Computed values

| Formula | Space group | Case | Functional | Surface ionization energy [eV] |
|---|---|---|---|---|
| In3AsSSe2 | Pmn2_1 | (100) surface plane, film 6.2 angstroms in thickness | DFT (PBEsol) | 5.5 |